## Al3Cu4Mg (space group P4/mmm)
r²SCAN results
E_above_hull: 58 meV/atom
atomisation energy per atom: 3.70 eV/atom
D(EF): 0.22 per eV per atom
Sommerfeld constant without mass enhancement: 4.08 mJ/(mol K²)
mass per unit volume: 5.60 g/cm³

## V2NpNa3Se6 (space group C2/m)
r²SCAN results
E_above_hull: 0.0 meV/atom
atomisation energy per atom: 4.04 eV/atom
D(EF): 0.67 per eV per atom
Sommerfeld constant without mass enhancement: 19.0 mJ/(mol K²)
mass per unit volume: 5.36 g/cm³
ΔHf (incl. SOC): -1.365 eV/atom

## In3Zn3Zr2 (space group Pmmm)
r²SCAN results
E_above_hull: 0.0 meV/atom
atomisation energy per atom: 3.24 eV/atom
D(EF): 0.27 per eV per atom
Sommerfeld constant without mass enhancement: 5.04 mJ/(mol K²)
mass per unit volume: 7.89 g/cm³

## Al7Ag16Y6 (space group Fm-3m)
r²SCAN results
E_above_hull: 3 meV/atom
atomisation energy per atom: 3.65 eV/atom
D(EF): 0.44 per eV per atom
Sommerfeld constant without mass enhancement: 30.2 mJ/(mol K²)
mass per unit volume: 7.27 g/cm³

## Pt (space group I4/mmm)
r²SCAN results
E_above_hull: 79 meV/atom
atomisation energy per atom: 5.60 eV/atom
D(EF): 0.98 per eV per atom
Sommerfeld constant without mass enhancement: 2.32 mJ/(mol K²)
mass per unit volume: 19.9 g/cm³
ΔHf (incl. SOC): 0.092 eV/atom
lab value: Pt (Fm-3m): cohesive energy 5.852 eV per atom (0 K), Sommerfeld coefficient 6.72 mJ/(mol K²); Pt (cubic, Fm-3m): density 21.5 g/cm³ (298 K)

## Cr4WNb (space group F-43m)
r²SCAN results
E_above_hull: 238 meV/atom
atomisation energy per atom: 4.51 eV/atom
D(EF): 1.19 per eV per atom
Sommerfeld constant without mass enhancement: 16.74 mJ/(mol K²)
mass per unit volume: 10.06 g/cm³
ΔHf (incl. SOC): 0.220 eV/atom

## Pd3Mg2P2 (space group C2/m)
r²SCAN results
E_above_hull: 81 meV/atom
atomisation energy per atom: 3.83 eV/atom
D(EF): 0.35 per eV per atom
Sommerfeld constant without mass enhancement: 5.81 mJ/(mol K²)
mass per unit volume: 6.45 g/cm³

## Al3C (space group R-3m)
r²SCAN results
E_above_hull: 119 meV/atom
atomisation energy per atom: 4.61 eV/atom
D(EF): 0.25 per eV per atom
Sommerfeld constant without mass enhancement: 2.32 mJ/(mol K²)
mass per unit volume: 2.89 g/cm³

## ZnHf6Sb2 (space group P-62m)
r²SCAN results
E_above_hull: 0.0 meV/atom
atomisation energy per atom: 5.45 eV/atom
D(EF): 0.38 per eV per atom
Sommerfeld constant without mass enhancement: 8.01 mJ/(mol K²)
mass per unit volume: 12.12 g/cm³
ΔHf (incl. SOC): -0.478 eV/atom

## GaZn3Ca (space group I4mm)
r²SCAN results
E_above_hull: 21 meV/atom
atomisation energy per atom: 2.20 eV/atom
D(EF): 0.39 per eV per atom
Sommerfeld constant without mass enhancement: 4.55 mJ/(mol K²)
mass per unit volume: 5.45 g/cm³

## FeZrHfSi2 (space group C2/m)
r²SCAN results
E_above_hull: 40 meV/atom
atomisation energy per atom: 5.97 eV/atom
D(EF): 0.46 per eV per atom
Sommerfeld constant without mass enhancement: 5.45 mJ/(mol K²)
mass per unit volume: 7.93 g/cm³
ΔHf (incl. SOC): -0.763 eV/atom

## NiSr2 (space group C2/m)
r2SCAN+rVV10 results
E_above_hull: 34 meV/atom
atomisation energy per atom: 2.91 eV/atom
D(EF): 0.57 per eV per atom
Sommerfeld constant without mass enhancement: 4.02 mJ/(mol K²)
mass per unit volume: 3.54 g/cm³